DFT results

AlHO (I4/mmm)
functional: DFT-r2SCAN
total spin moment per formula unit: 0.00 μB